DFT results

Al2 Ga1 N4 Sc1 (P4mm) by PBE -> unit cell volume (8 atoms) 77.53 Å³
As4 Hf3 Pd4 (Pm) by r2SCAN -> unit cell volume (Z = 1) 197.4 Å³
Au5 Ga3 Y2 (Cmc2₁) by r2SCAN -> unit cell volume 770.4 Å³, number of atoms in the cell 40
half-Heusler MnCoSb (F-43m) by PBE -> unit cell volume (Z = 4) 198.0 Å³